DFT results

Calculations on K2NbVS4 [P-6m2] with TM yield a cell volume of 152.5 Å³, a number of formula units Z of 1 and a volume per atom of 19.06 Å³.
With r²SCAN+rVV10, we obtain for Tl2CdSiTe4 [I-42m] a cell volume of 503.7 Å³ and a number of formula units Z of 2.